Calculations on RbNaTlSb (space group R3m) with r2SCAN+rVV10 yield a volume of 36.5 Å3/atom.
With GAM, we obtain for tetragonal CsKCd2Cl4Br2 (space group #139) a volume of 32.4 Å3/atom.